{"formula": "ordered Hg₀.₅Cd₀.₅O", "sg": "C2/m, no. 12", "case": "mercury self-interstitial, chemical potential limit: equilibrium with host decomposition phases", "xc": "r2SCAN with HSE06 band edges", "remark": "further charges may be stable; The perfect crystal gains by a distortion that a defect or a carrier set off in another calculation, so it is probably unstable at 0 K, and these numbers are for the undistorted form", "formation energy with Fermi level at valence band top (charge +1) [eV]": 1.75, "formation energy with Fermi level at valence band top (charge 0) [eV]": 2.99}
{"formula": "SrAg₂InGe (011)", "sg": "Imm2, no. 44", "case": "terminated by a half-occupied layer of Sr over Ag", "xc": "r2SCAN meta-GGA", "work function [eV]": 2.63}
{"formula": "chalcopyrite AgGaS2", "sg": "I-42d", "xc": "AM05", "lowest optical phonon at the zone centre (negative if imaginary) [cm⁻¹]": 36.20}
{"formula": "C₁₀H₁₆Cl₃N₅Os", "sg": "C2/c, no. 15", "xc": "r2SCAN+rVV10", "distance to the next valence band [eV]": 0.00}
{"formula": "MnBr₂", "sg": "R-3m, no. 166", "xc": "r2SCAN+U+rVV10", "largest atomic moment [μB]": 4.57, "magnetisation [T]": 0.00, "lead of parallel spins over the best other order [meV per magnetic atom]": -1, "lab value": "MnBr2 (CdI2 type, P-3m1): ordered moment 5 μB (for Mn)"}
{"formula": "La4Ti5O2S12", "sg": "Amm2", "xc": "r2SCAN meta-GGA", "energy above hull [meV/atom]": 18, "cohesive energy [eV/atom]": 5.72, "density [g/cm³]": 4.43}
{"formula": "Sc₅Ru₄In", "sg": "P4/mmm, no. 123", "xc": "r2SCAN meta-GGA", "calculated band gap [eV]": 0.00}
{"formula": "rock-salt BaTe", "sg": "Fm-3m", "case": "I on Te's site, in the growth that favours it most", "xc": "r2SCAN+rVV10 with HSE06 band edges", "formation energy with Fermi level in mid gap [eV]": -0.99}
{"formula": "Cs₂KCrCl₆", "sg": "Fm-3m, no. 225", "xc": "r2SCAN+U+rVV10 shifted to the HSE06 gap", "onset of direct absorption at 10 per μm [eV]": 4.78, "direct absorption at 589 nm [per μm]": 0.00, "efficiency of an ideal solar cell 0.5 μm thick by direct absorption [%]": 0.0}
{"formula": "Ca3PdN", "sg": "Pmma", "xc": "r2SCAN meta-GGA", "site moments (N) [μB]": 0.05}
{"formula": "Y5Bi3S", "sg": "P63/mcm", "xc": "r2SCAN+rVV10", "volume [Å³ per atom]": 26.2}
{"formula": "Na₂O₂", "sg": "P-62m, no. 189", "xc": "PBE0", "calculated least direct gap [eV]": 5.21}
{"formula": "Mg₃SSe₂", "sg": "Immm, no. 71", "xc": "MS0", "median energy of the optical transitions [eV]": 6.825}
{"formula": "Ag₂Mn₃S₆", "sg": "C2/m, no. 12", "xc": "r2SCAN + spin-orbit coupling", "magnetic anisotropy constant [MJ/m³]": 0.34, "magnetic anisotropy energy [meV per magnetic atom]": 0.15, "magnetic anisotropy field [T]": 1.4, "magnetic hardness parameter": 1.06, "bound on the energy product [kJ/m³]": 76, "spin magnetisation [T]": 0.62}
{"formula": "C₁₂H₈FeN₄S₂", "sg": "C2/c, no. 15", "xc": "r2SCAN+rVV10", "shear modulus [GPa]": 12.8, "Young's modulus [GPa]": 33.0, "Poisson ratio": 0.29, "density [g/cm³]": 1.79, "hydrostatic bulk modulus [GPa]": 12.6, "universal anisotropy index": 23}
{"formula": "Ta5TiCN5", "sg": "P3m1", "xc": "DFT (PBEsol)", "formation energy [eV per atom]": -1.21}
{"formula": "ordered Sc₄ZrZn₀.₅Hg₀.₅", "sg": "I4/mmm, no. 139", "case": "uniaxial strain ε = -1% along [110]", "xc": "DFT (PBEsol)", "volume [Å³ per atom]": 21.9}
{"formula": "A15 W₃Si", "sg": "Pm-3n, no. 223", "xc": "r2SCAN meta-GGA", "colour CIELAB (L*)": 79, "colour CIELAB (a*)": -3, "colour CIELAB (b*)": -2, "colour CIELAB (C*)": 4}
{"formula": "NaZr₂BiTe₂", "sg": "R-3m, no. 166", "xc": "DFT (PBEsol)", "formation energy [eV per atom]": -0.70}
{"formula": "BaGaF₅", "sg": "C2/c, no. 15", "xc": "r2SCAN meta-GGA", "field gradient Vzz (Ba) [×10²¹ V/m²]": -3.62, "field gradient's asymmetry (Ba)": 0.03, "quadrupole coupling size (Ba) [MHz]": 20.6, "highest NQR line (Ba) [MHz]": 10.3, "field gradient Vzz (Ga) [×10²¹ V/m²]": 9.88, "field gradient's asymmetry (Ga)": 0.73}
{"formula": "cubic Rb₂S", "xc": "r2SCAN+rVV10", "electron effective mass [electron masses]": 0.36}
{"formula": "Bi₂Te", "sg": "P-3m1, no. 164", "xc": "r2SCAN+rVV10", "volume [Å³ per atom]": 35.0}
{"formula": "TcNi (100)", "sg": "P4/mmm, no. 123", "xc": "r2SCAN meta-GGA", "work function [eV]": 4.70}
{"formula": "Cs₂CaMgAs₂", "sg": "P-4m2, no. 115", "xc": "r2SCAN+rVV10 shifted to the HSE06 gap", "refractive index at 589 nm (across c)": 2.91, "refractive index at 589 nm (along c)": 2.82}
{"formula": "VRhIrPt", "sg": "Pmmm", "xc": "r2SCAN meta-GGA", "log moment slope with log volume": 3.72, "hydrostatic bulk modulus [GPa]": 289}
{"formula": "Ca₃V₂O₈", "sg": "R-3m, no. 166", "xc": "r2SCAN meta-GGA", "mean Bader charge (Ca) [e]": 1.65, "mean Bader charge (V) [e]": 2.25, "mean Bader charge (O) [e]": -1.18}
{"formula": "ordered CuAlS₀.₅Te₁.₅", "sg": "C2, no. 5", "case": "chlorine substitutional on sulfur, sublattice concentration 1/4", "xc": "r2SCAN+D4", "remark": "doubtful: the moment doesn't fit the electron count, so bands are partly filled on this k-mesh", "net spin moment of the cell [μB]": 0.780, "largest spin moment on one atom [μB]": 0.112}
{"formula": "Ti₅Al₃", "sg": "I4/mcm, no. 140", "xc": "GAM", "spin polarisation near the Fermi level [%]": -3.46, "largest spin moment on one atom [μB]": 0.311}
{"formula": "Ir₅In₃", "sg": "Cmmm, no. 65", "xc": "r2SCAN meta-GGA", "elastic constant (C44) [GPa]": 113, "elastic constant (C55) [GPa]": 120, "elastic constant (C66) [GPa]": 104}
{"formula": "tetragonal Ba₄Sb₂O(001) on a tetragonal AlInP₂(100) [zincblende (110)] substrate", "xc": "r2SCAN+rVV10", "work of separation [J/m²]": 0.57, "shortest distance across [Å]": 2.98, "interface dipole [eV]": -1.50}
{"formula": "GdAuO₃", "sg": "Pbcm, no. 57", "xc": "r2SCAN meta-GGA", "magnetic moment [μB per atom]": 0.00}
{"formula": "L12 ZrIr3", "sg": "Pm-3m", "xc": "r2SCAN+SOC", "density of states within about 0.2 eV of the Fermi level [states/eV per atom]": 0.662}